Calculations on Y2Pd2In (P4/mbm) with r2SCAN meta-GGA yield an average on-site IFC (Y) of 89 N/m, an average on-site IFC (Pd) of 71 N/m and an average on-site IFC (In) of 59 N/m. With r2SCAN meta-GGA, we obtain for V3S2 (I4/mmm, #139) (remark: doubtful: it includes the strain energy of another functional's geometry) a heat of formation of -0.84 eV atom⁻¹. Calculations on a niobium atom occupying an aluminum site in glassy Al-N (50 at.% N, balance Al) (site average, Fermi energy at the valence-band edge, relative to body-centred cubic niobium and face-centred cubic aluminum) with r2SCAN meta-GGA (remark: the same calculation in HSE06 failed its lab check in oxides; a learned potential made the glass) yield an E_f (q = +2) of -0.27 eV, an E_f (q = +1) of 0.81 eV, an E_f (q = 0) of 2.76 eV and an E_f (q = -1) of 5.48 eV. With r2SCAN meta-GGA, we obtain for Na3Li3CdCl8 (R-3m) an E_hull of 12 meV atom⁻¹, an energy of cohesion of 3.23 eV atom⁻¹ and a D_calc of 2.57 g/cc.